Simulation summary

r²SCAN+U+rVV10 run on MnTcCl6 (space group C2) finished: in-plane electron effective mass = 2.4 m0, n-type DOS effective mass = 8.2 m0, effective DOS N_c (T = 300 K) = 5.9e+20 per cm³, energy distance to the next-lowest conduction band with the same spin orientation = 0.13 eV, hole effective mass = 16 m0, in-plane hole effective mass = 12 m0
r²SCAN+rVV10 run on In2GaF5 (space group C2/c) finished: in-plane electron effective mass = 0.52 m0, n-type DOS effective mass = 0.88 m0, effective DOS N_c (T = 300 K) = 2.1e+19 per cm³, gap to the next-higher conduction band = 0.40 eV, hole effective mass = 1.5 m0, in-plane hole effective mass = 1.1 m0